According to r²SCAN, the Sr-Pd-Zn-Sn compound Sr2PdZn3Sn4 (space group P-4m2) has a mean imaginary dielectric constant ε₂ due to interband transitions at wavelengths of 800 to 2500 nm of 27.
At the r²SCAN level, the Ti-Pd-Au compound Ti2Pd6Au (space group C2/m) shows a mean imaginary dielectric constant ε₂ due to interband transitions at wavelengths of 800 to 2500 nm of 38.
According to r²SCAN, Sc2NiAg (space group P4/mmm) has a mean imaginary dielectric constant ε₂ due to interband transitions at wavelengths of 800 to 2500 nm of 14.
According to r²SCAN, InTa2S6 (space group P-3m1) has a mean imaginary dielectric constant ε₂ due to interband transitions at wavelengths of 800 to 2500 nm of 8.4.